Calculated properties

Compound	Symmetry	Method	Result
InAlS3	Cmc21, No. 36	r2SCAN+rVV10	linear pressure coefficient of E_g 4.2 meV/GPa; theoretical ∂E_g/∂(ln V) -0.14 eV; theoretical volume deformation potential of the minimum direct band gap 0.22 eV; incompressibility K 33.4 GPa
SnGe3O8	Immm	r2SCAN meta-GGA	linear pressure coefficient of E_g 49.1 meV/GPa; theoretical ∂E_g/∂(ln V) -11.2 eV; theoretical volume deformation potential of the minimum direct band gap -11.2 eV; incompressibility K 228 GPa
Ca10VO4(PO4)5F2	Pm	r2SCAN meta-GGA	linear pressure coefficient of E_g 11.6 meV/GPa; theoretical ∂E_g/∂(ln V) -1.05 eV; theoretical volume deformation potential of the minimum direct band gap -1.09 eV; incompressibility K 90.5 GPa
(NH4)3Al2(PO4)3	C2/c	r2SCAN meta-GGA	linear pressure coefficient of E_g 81.6 meV/GPa; theoretical ∂E_g/∂(ln V) -5.73 eV; theoretical volume deformation potential of the minimum direct band gap -5.73 eV; incompressibility K 70.2 GPa
NaLa2IrO6	P21/c, No. 14	r2SCAN meta-GGA	linear pressure coefficient of E_g -1.4 meV/GPa; theoretical ∂E_g/∂(ln V) 0.16 eV; theoretical volume deformation potential of the minimum direct band gap 0.40 eV; volume scaling exponent of the magnetic moment 0.17; incompressibility K 114 GPa
MgGaRhO4	P4122, No. 91	r2SCAN meta-GGA	linear pressure coefficient of E_g 9.7 meV/GPa; theoretical ∂E_g/∂(ln V) -1.81 eV; theoretical volume deformation potential of the minimum direct band gap -1.82 eV; incompressibility K 187 GPa
half-Heusler ZrIrAs	-	r2SCAN meta-GGA	linear pressure coefficient of E_g 47.9 meV/GPa; theoretical ∂E_g/∂(ln V) -8.13 eV; theoretical volume deformation potential of the minimum direct band gap -8.13 eV; incompressibility K 170 GPa
Tl2Ni(H2P2O7)2·2H2O	P-1, No. 2	r2SCAN+U+rVV10	linear pressure coefficient of E_g 25.2 meV/GPa; theoretical ∂E_g/∂(ln V) -0.57 eV; volume scaling exponent of the magnetic moment -0.01; incompressibility K 22.8 GPa
Gd3InO6	R-3, No. 148	r2SCAN meta-GGA	linear pressure coefficient of E_g 31.1 meV/GPa; theoretical ∂E_g/∂(ln V) -4.56 eV; theoretical volume deformation potential of the minimum direct band gap -5.18 eV; volume scaling exponent of the magnetic moment 0.02; incompressibility K 147 GPa
SrAg2InF8	P-1, No. 2	r2SCAN meta-GGA	linear pressure coefficient of E_g 0.3 meV/GPa; theoretical ∂E_g/∂(ln V) -0.02 eV; volume scaling exponent of the magnetic moment 0.08; incompressibility K 52.8 GPa
Zr2TeS3	C2/m, No. 12	r2SCAN+rVV10	linear pressure coefficient of E_g -75.6 meV/GPa; theoretical ∂E_g/∂(ln V) 1.59 eV; theoretical volume deformation potential of the minimum direct band gap 1.32 eV; incompressibility K 21.0 GPa
(N2H6)(HPO3F)2	C2/c, No. 15	r2SCAN+rVV10	linear pressure coefficient of E_g 77.5 meV/GPa; theoretical ∂E_g/∂(ln V) -2.38 eV; theoretical volume deformation potential of the minimum direct band gap -2.84 eV; incompressibility K 30.7 GPa
LaMgAuTe3	P21/m	r2SCAN+rVV10	linear pressure coefficient of E_g -69.0 meV/GPa; theoretical ∂E_g/∂(ln V) 2.89 eV; theoretical volume deformation potential of the minimum direct band gap 2.91 eV; incompressibility K 41.9 GPa
KFeMo2O8	P-3m1, No. 164	r2SCAN+U	linear pressure coefficient of E_g 13.7 meV/GPa; theoretical ∂E_g/∂(ln V) -0.46 eV; theoretical volume deformation potential of the minimum direct band gap -0.47 eV; volume scaling exponent of the magnetic moment 0.02; incompressibility K 33.7 GPa
NiCrF6	R-3, No. 148	r2SCAN+U	linear pressure coefficient of E_g -5.1 meV/GPa; theoretical ∂E_g/∂(ln V) 0.17 eV; theoretical volume deformation potential of the minimum direct band gap 0.21 eV; volume scaling exponent of the magnetic moment -0.01; incompressibility K 33.3 GPa
Th3P4-type Th3As4	-	r2SCAN+rVV10	linear pressure coefficient of E_g -16.5 meV/GPa; theoretical ∂E_g/∂(ln V) 1.73 eV; theoretical volume deformation potential of the minimum direct band gap 0.34 eV; incompressibility K 105 GPa